Simulation summary

| Crystal | Space group | Functional | dip position in the reflection spectrum [nm] | Reflectivity at the dip [%] |
|---|---|---|---|---|
| Sc2CoCuC | P4/mmm, no. 123 | r2SCAN | 670 | 41 |
| TaNbVRh | P4mm, no. 99 | r2SCAN | 420 | 51 |
| ZrRhIn5 | P4/mmm, no. 123 | r2SCAN | 480 | 51 |
| SrPd2CuGa4 | R-3m | r2SCAN | 410 | 39 |
| AgAu2Bi2 | P4/mbm, no. 127 | r2SCAN | 440 | 62 |
| TaIrPd | Cmcm, no. 63 | r2SCAN | 440 | 51 |
| Ag3AlTe4 | I-42m, no. 121 | r²SCAN+rVV10 | 580 | 5 |
| Ti2WC3 | C2/m, no. 12 | r2SCAN | 520 | 37 |
| Zr2Ti5Ni2Al | P4/mbm, no. 127 | r2SCAN | 410 | 50 |
| ScPdCu | I4mm, no. 107 | r2SCAN | 640 | 31 |
| ScMn2Si2 | I4/mmm, no. 139 | r2SCAN | 500 | 46 |
| RhPt2Ge4 | R-3m, no. 166 | r2SCAN | 580 | 46 |
| In2BiAs | I-42d | r²SCAN+rVV10 | 390 | 36 |
| Zr4RuRh3 | P4/mmm, no. 123 | r2SCAN | 490 | 38 |
| LaPtAuIn2 | P4/nmm, no. 129 | r2SCAN | 410 | 38 |
| ScNiRhZn | F-43m, no. 216 | r2SCAN | 450 | 42 |
| TmCuSb2 | P4/nmm | r2SCAN | 480 | 47 |
| Ba2PtAu3Sb4 | P-4m2, no. 115 | r²SCAN+rVV10 | 690 | 44 |
| BaMgAs2 | I4/mmm, no. 139 | r²SCAN+rVV10 | 570 | 13 |
| Ti5Rh4Cu | P4/mmm, no. 123 | r2SCAN | 540 | 36 |
| Ti2Mn3Al | P4/mmm | r2SCAN | 420 | 43 |
| SrNi2Si | P63/mmc, no. 194 | r2SCAN | 600 | 45 |
| SrRhCuGe2 | I-4m2 | r2SCAN | 560 | 30 |
| SrAu4Zn2 | I4/mmm, no. 139 | r2SCAN | 720 | 63 |